{"compound": "Sn0.44Al0.35In0.21O1.72 glass", "method": "r²SCAN+rVV10", "remark": "a learned potential made the glass", "vibrational entropy at 300 K [k_B per atom]": 2.16, "zero-point energy [meV/atom]": 74.4}